First-principles data

According to r²SCAN, CaMo2B6 (space group Immm) has an energy above hull of 77 meV/atom, a cohesive energy of 6.03 eV/atom, a states at Fermi level of 0.33 per eV per atom, an unenhanced Sommerfeld coefficient of 7.02 mJ/(mol K²) and a density of 5.27 g/cm³.
At the r²SCAN level, Y2NiSb2 (space group P63/mmc, #194) shows an energy above hull of 60 meV/atom, a cohesive energy of 4.69 eV/atom, a states at Fermi level of 0.20 per eV per atom, an unenhanced Sommerfeld coefficient of 2.35 mJ/(mol K²), a density of 6.52 g/cm³ and a formation energy with spin-orbit coupling of -1.093 eV/atom.